Q: What does r²SCAN give for the radium technetium fluoride RaTcF6 in R-3m?
A: The nearest-neighbour bond length d(Tc–F) is 1.93 angstrom and the nearest-neighbour bond length d(Ra–F) is 3.02 angstrom.

Q: What does r2SCAN+rVV10 give for LaAsSe in I4/mmm?
A: The distance between nearest arsenic atoms is 2.87 angstrom and the nearest-neighbour bond length d(La–Se) is 3.00 angstrom.

Task: estimate the r²SCAN result for the lithium calcium ruthenium fluoride LiCaRuF6 in P-31c.
Answer: nearest-neighbour bond length d(Ru–F) 2.00 angstrom, nearest-neighbour bond length d(Li–F) 2.03 angstrom and nearest-neighbour bond length d(Ca–F) 2.27 angstrom

Q: What does r²SCAN give for Na2CrTiSe4 in P2/m?
A: The nearest-neighbour bond length d(Cr–Se) is 2.59 angstrom, the nearest-neighbour bond length d(Ti–Se) is 2.62 angstrom and the nearest-neighbour bond length d(Na–Se) is 2.93 angstrom.

Q: What does r²SCAN give for ErPdAl intermetallic in Pnma?
A: The nearest-neighbour bond length d(Pd–Al) is 2.58 angstrom and the nearest-neighbour bond length d(Er–Pd) is 2.81 angstrom.

Q: What does r²SCAN give for Pr3Ir4Ge13 in Pm-3n?
A: The nearest-neighbour bond length d(Ir–Ge) is 2.51 angstrom, the distance between nearest germanium atoms is 2.63 angstrom and the nearest-neighbour bond length d(Pr–Ge) is 3.21 angstrom.

Task: estimate the r²SCAN result for TaFe2Al5 in I4/mmm.
Answer: nearest-neighbour bond length d(Fe–Al) 2.51 angstrom and nearest-neighbour bond length d(Ta–Al) 2.75 angstrom

Task: estimate the r²SCAN result for the rhodium niobium oxide RhNbO4 in C2/m.
Answer: nearest-neighbour bond length d(Nb–O) 1.78 angstrom and nearest-neighbour bond length d(Rh–O) 1.97 angstrom

Task: estimate the r2SCAN+rVV10 result for the zinc tin bismuth antimonide ZnSnBiSb in R3m.
Answer: nearest-neighbour bond length d(Zn–Bi) 2.66 angstrom, nearest-neighbour bond length d(Zn–Sb) 2.70 angstrom and nearest-neighbour bond length d(Sn–Bi) 2.88 angstrom

Task: estimate the r²SCAN result for CaPd2Zn2 intermetallic in I4/mmm.
Answer: nearest-neighbour bond length d(Pd–Zn) 2.53 angstrom and nearest-neighbour bond length d(Ca–Pd) 3.17 angstrom

Task: estimate the r2SCAN+rVV10 result for C10H11Br2CuNO5S in P-1.
Answer: nearest-neighbour bond length d(Cu–O) 1.88 angstrom and nearest-neighbour bond length d(C–Br) 1.90 angstrom

Task: estimate the r²SCAN result for CaSbO2I in P21/m.
Answer: nearest-neighbour bond length d(Sb–O) 1.98 angstrom, nearest-neighbour bond length d(Ca–O) 2.32 angstrom and nearest-neighbour bond length d(Ca–I) 3.30 angstrom